First-principles data

Sr$_{3}$Sb$_{4}$S$_{9}$ in Pna2$_{1}$; r²SCAN+rVV10; G-modulus 23.3 GPa; elastic modulus (E) 57.6 GPa; Poisson's ratio ν 0.24; mass density 4.30 g/cc; K 35.9 GPa; universal elastic anisotropy (A$_{U}$) 0.39
Ag$_{2}$SiO$_{3}$ in P2$_{1}$2$_{1}$2$_{1}$; PBEsol; G-modulus 19 GPa; elastic modulus (E) 54 GPa
Fr$_{2}$PtSb$_{2}$ in Cmcm; r2SCAN; G-modulus 6 GPa; elastic modulus (E) 16 GPa
K$_{8}$Ba$_{7}$Nb$_{8}$PoS$_{32}$ in P1; r2SCAN; G-modulus 11 GPa; elastic modulus (E) 29 GPa